Calculated properties

When tetragonal Co₈NiPd (P4/m) is calculated with r2SCAN, harmonic, the ratio of upper to lower edge energy of the lowest-energy phonon gap with the r2SCAN meta-GGA (taken as 1 if gapless) is 1, the r2SCAN ZPE is 35.8 meV per atom and the DFT (r2SCAN) vibrational entropy at T = 298 K is 291 J/(mol K).
We ran r2SCAN+U on trigonal MgNi₂O₃ (P3̄m1) and found that its C_V,m at 50 K is 6.6 J/(mol K), its C_V,m at 100 K is 36.6 J/(mol K), its C_V,m at 200 K is 90.6 J/(mol K), its C_V,m at 298 K is 117.0 J/(mol K), its C_V,m at 600 K is 140.4 J/(mol K) and its C_V,m at 1000 K is 146.4 J/(mol K).